{"formula": "ScZr3C", "sg": "Pm-3m", "xc": "LDA", "cell volume V [Å³]": 94.36, "number of atoms in the cell": 5}
{"formula": "FePt3Cu2", "sg": "No. 65", "xc": "PBEsol", "cell volume V (24 atoms) [Å³]": 320.4}
{"formula": "PaAl2Ge", "sg": "P4/mmm", "xc": "r²SCAN", "cell volume V (Z = 1) [Å³]": 77.88, "volume per atom [Å³]": 19.47}
{"formula": "NaLi2Sb", "sg": "No. 160", "xc": "PBEsol", "cell volume V (hexagonal axes, 12 atoms) [Å³]": 293.8, "volume per atom [Å³]": 24.48}
{"formula": "ScHfCu", "sg": "No. 107", "xc": "r²SCAN", "cell volume V (Z = 2) [Å³]": 113.9}
{"formula": "MoAl", "sg": "No. 194", "xc": "SCAN", "cell volume V (4 atoms) [Å³]": 61.18}
{"formula": "Al6C3P2", "sg": "R-3m", "xc": "MACE-MPA-0 (machine-learned potential)", "cell volume V (hexagonal axes, 33 atoms) [Å³]": 475.2}
{"formula": "TiNiSi-type LaPtSn", "sg": "No. 62", "xc": "r²SCAN", "cell volume V (Z = 4) [Å³]": 290.0}
{"formula": "Pb7SnS4Se4", "sg": "Cmmm", "xc": "PET-MAD-S 1.6 (machine-learned potential)", "cell volume V (Z = 2) [Å³]": 894.0}
{"formula": "Pd2InAl", "sg": "Fm-3m", "xc": "TPSS", "cell volume V (16 atoms) [Å³]": 255.6}
{"formula": "tetragonal PtS", "xc": "PBE", "cell volume V (4 atoms) [Å³]": 76.10}
{"formula": "hexagonal close-packed Mg", "xc": "revPBE", "cell volume V (2 atoms) [Å³]": 47.12}
{"formula": "B4N3P", "sg": "No. 187", "xc": "r2SCAN+D3(BJ)", "cell volume V [Å³]": 85.41, "number of atoms in the cell": 8}
{"formula": "K3Rb3H4F2", "sg": "C2", "xc": "SevenNet-0 (machine-learned potential)", "cell volume V [Å³]": 568.6, "number of formula units Z": 2, "volume per atom [Å³]": 23.69}
{"formula": "RbZnCO3F", "sg": "No. 187", "xc": "r²SCAN", "cell volume V (Z = 1) [Å³]": 93.27}
{"formula": "TiRu5Al4", "sg": "No. 123", "xc": "PET-OMAD-S (machine-learned potential)", "cell volume V [Å³]": 133.4, "number of atoms in the cell": 10}
{"formula": "LiZr2Rh3", "sg": "No. 123", "xc": "r²SCAN", "cell volume V [Å³]": 96.54, "number of atoms in the cell": 6}
{"formula": "Ba2SiTe4", "sg": "No. 40", "xc": "PBEsol", "cell volume V (Z = 4) [Å³]": 1041}
{"formula": "BaSeO4", "sg": "No. 216", "xc": "PET-OMat-S (machine-learned potential)", "cell volume V [Å³]": 461.5, "number of formula units Z": 4}
{"formula": "Hg8Cd7TcTe8S8", "sg": "No. 1", "xc": "r²SCAN", "cell volume V [Å³]": 964.8, "number of atoms in the cell": 32}
{"formula": "AgAl3", "sg": "No. 12", "xc": "EAM (force field)", "cell volume V (Z = 4) [Å³]": 266.4}
{"formula": "MnCoSi2", "sg": "No. 123", "xc": "optPBE-vdW", "cell volume V (4 atoms) [Å³]": 43.44, "volume per atom [Å³]": 10.86}
{"formula": "SnTiO4", "sg": "No. 164", "xc": "SevenNet-0 (machine-learned potential)", "cell volume V (Z = 4) [Å³]": 652.9, "volume per atom [Å³]": 27.20}
{"formula": "Ba3Ho2P4S16", "sg": "Pbcn", "xc": "r2SCAN0", "cell volume V (100 atoms) [Å³]": 2513}
{"formula": "roquesite (CuInS2)", "xc": "PET-MAD-S 1.6 (machine-learned potential)", "cell volume V (Z = 4) [Å³]": 339.4}
{"formula": "CsPbBiBr6", "sg": "No. 2", "xc": "r2SCAN+rVV10", "cell volume V [Å³]": 643.3, "number of atoms in the cell": 18}
{"formula": "CaNi4Sn2", "sg": "No. 140", "xc": "r²SCAN", "cell volume V (Z = 4) [Å³]": 455.0}
{"formula": "MnNiSn", "sg": "No. 63", "xc": "HSE06", "cell volume V (12 atoms) [Å³]": 190.1}
{"formula": "TiPt5Si", "sg": "No. 8", "xc": "r²SCAN", "cell volume V [Å³]": 213.8, "number of formula units Z": 2}
{"formula": "Ho2O2Se", "sg": "No. 139", "xc": "r²SCAN", "cell volume V (Z = 2) [Å³]": 172.4, "volume per atom [Å³]": 17.24}
{"formula": "La4N3H3", "sg": "P2/m", "xc": "PBEsol", "cell volume V [Å³]": 167.2, "number of atoms in the cell": 10, "volume per atom [Å³]": 16.72}
{"formula": "Ti5SbSe3", "sg": "Cm", "xc": "r2SCAN+D3", "cell volume V [Å³]": 336.8, "number of atoms in the cell": 18}